Computed values

crystal; symmetry; theory; result
WTiCN; R3m; PBEsol; "cell volume V (hexagonal axes) 118.5 Å³; number of formula units Z 3; volume per atom 9.879 Å³"
Sn6CSe2; C2/m; PBEsol; "cell volume 425.7 Å³; number of formula units Z 2; volume per atom 23.65 Å³"
SrBrCl; F-43m; r²SCAN; "volume of the conventional unit cell (Z = 4) 374.8 Å³; volume per atom 31.23 Å³"
PdSeO4; C2/c; PBE; unit cell volume (Z = 4) 408.5 Å³
Ta2Au; C2/m; HISS; "unit cell volume 212.3 Å³; number of formula units Z 4"
3C-GaP; -; LDA; conventional cell volume (Z = 4) 157.7 Å³
Mg2CdHg4S7; R3m; PBEsol; "unit cell volume (hexagonal axes) 1026 Å³; number of formula units Z 3"
PbLa2S4; Pnma; r²SCAN+rVV10; "unit cell volume 743.1 Å³; number of atoms in the cell 28"
GaSCl; Pmn21; vdW-DF3-opt2; "unit cell volume 140.6 Å³; number of formula units Z 2"
Ru2HfGe2; I4/mmm; PBEsol; "unit cell volume 162.0 Å³; number of atoms in the cell 10"
Zr3Ir2PdZnIn2; Amm2; MACE-MPA-0 (machine-learned potential); unit-cell volume (18 atoms) 337.0 Å³
ZnSiSbAs; Cc; r²SCAN; "unit cell volume 388.8 Å³; number of formula units Z 4; volume per atom 24.30 Å³"
HgTeSe2; C2/m; rVV10; "unit cell volume (Z = 2) 230.2 Å³; volume per atom 28.77 Å³"
Ta5Fe; P4/mmm; PBEsol; "cell volume 98.38 Å³; number of atoms in the cell 6"
In3GaSe3S; P3m1; rVV10; "cell volume 229.5 Å³; number of formula units Z 1"
SnZnS2; P-6m2; LDA; "volume of the conventional unit cell (8 atoms) 201.5 Å³; volume per atom 25.19 Å³"